First-principles data

formula, symmetry, case, method, remark, result, measured
NbAs7O13, No. 160, -, r2SCAN+D4, -, calculated density 4.10 g/cm3, -
zinc-blende GaSb, F-43m, at 4 GPa, RPBE+D3, doubtful, me* 0.13 m0, "GaSb (zincblende, F-43m) at ambient pressure: electron mass = 0.0412 m_e"
MgCdSn2P4, Pc, -, r²SCAN, -, average volume per atom 25.3 Å³ per atom, -
LiYb2ZnSnSb, No. 156, spin-paired calculation, r²SCAN, -, compression modulus 49 GPa, -
NeTl2Ca3O4, P-3m1, -, r2SCAN+rVV10, -, calculated density 5.90 g/cm3; energy relative to the most stable decomposition products 10 meV per atom; atomisation energy per atom 4.45 eV/atom, -
MgP, No. 225, "wavelength: 532, thickness: 10", PBEsol, -, "colour coordinate a* -6; yellowness (b*) 70; CIE 1976 a,b chroma 71; solar absorption efficiency of a flat surface 30 %; T_vis (daylight, 10 nm thick film) 75 %; bandwidth of hyperbolic dispersion 0.00 eV", -
Y2Ni2Sn, No. 71, -, r²SCAN, -, calculated density 6.93 g/cm3; energy relative to the most stable decomposition products 19 meV per atom; atomisation energy per atom 4.75 eV/atom; N(EF) 0.67 per eV per atom, -
Na2HgO2, No. 139, under 2.5 GPa, HSE06@PBE, -, calculated lowest direct band-gap energy E_dir 3.082 eV, -